Formula	Symmetry	Theory	ρ [g/cm^3]	E_hull (compound itself excluded from the hull) [meV atom⁻¹]	Cohesive energy of the solid [eV atom⁻¹]
Cu2ZnO4	P2/c	r2SCAN	5.50	126	3.75